Computed values

r²SCAN gives the (001) surface plane of Y3Si in Pnma (terminated by Si over Y) an outward displacement of the outermost Si atoms relative to the slab centre of -0.50 Å. r²SCAN predicts that the (100) surface plane of CaSnF6 in Fm-3m (terminated by F over CaSnF4) has an outward displacement of the outermost F atoms relative to the slab centre of 0.01 Å. r²SCAN predicts that the (001) surface plane of Ti4CN in P21/c (terminated by 2 Ti over CN) has an outward displacement of the outermost Ti atoms relative to the slab centre of -0.28 Å. r²SCAN gives the (01-12) surface plane of BaZn(CO3)2 in R-3 (terminated by O over C, O, O and BaZn) an outward displacement of the outermost O atoms relative to the slab centre of -1.44 Å. r²SCAN predicts that the (11-2) surface plane of CsNb(PO4)2 in C2/m (terminated by 2 O over O) has an outward displacement of the outermost O atoms relative to the slab centre of -0.15 Å. r²SCAN predicts that the (001) surface plane of Rh2B in Pnma (terminated by Rh over RhB) has an outward displacement of the outermost Rh atoms relative to the slab centre of -0.01 Å. r²SCAN gives the (110) surface plane of LuNi4Cd in F-43m (terminated by a half layer of Ni over LuNi2Cd) an outward displacement of the outermost Ni atoms relative to the slab centre of -0.24 Å. r²SCAN gives the (10-11) surface of Nd(ClO4)3 in P63/m (ending in O (out of 4 O) over O (out of ClO), O (out of ClO), Cl (out of ClO), O, Cl (out of ClO), 3 O (out of 4 O) and O) an outward displacement of the outermost O atoms relative to the slab centre of 0.04 Å. r2SCAN+U+rVV10 predicts that the (10-11) surface plane of Cs3W2Cl9 in P63/mmc (terminated by Cl over Cs) has an outward displacement of the outermost Cl atoms relative to the slab centre of -0.03 Å. r²SCAN predicts that the (010) surface plane of CaZn in Cmcm (terminated by Ca over Zn) has an outward displacement of the outermost Ca atoms relative to the slab centre of -0.09 Å. r²SCAN gives the (10-10) surface plane of Nd3UO6Cl3 in P63/m (terminated by Cl over Nd) an outward displacement of the outermost Cl atoms relative to the slab centre of 0.19 Å. r²SCAN predicts that the (100) surface plane of Mg4ZrAg in P4/mmm (terminated by a half layer of Mg2Ag over Mg2Zr) has an outward displacement of the outermost Ag atoms relative to the slab centre of -0.20 Å. r²SCAN gives the (001) surface plane of CaPdSi in P21/c (terminated by Si over Ca) an outward displacement of the outermost Si atoms relative to the slab centre of -0.14 Å. r2SCAN+rVV10 gives the (131) surface plane of La6Sb5Te in C2/m (terminated by La6Sb5Te over La6Sb5Te) an outward displacement of the outermost La atoms relative to the slab centre of -0.12 Å, an outward displacement of the outermost Sb atoms relative to the slab centre of 0.06 Å and an outward displacement of the outermost Te atoms relative to the slab centre of 0.09 Å. r²SCAN predicts that the (110) surface plane of LiCaMgSiN3 in C2/m (terminated by N over LiCa) has an outward displacement of the outermost N atoms relative to the slab centre of -0.12 Å. r²SCAN predicts that the (103) surface of BaMn2Ge2 in I4/mmm (ending in Mn over Ge) has an outward displacement of the outermost Mn atoms relative to the slab centre of -0.27 Å.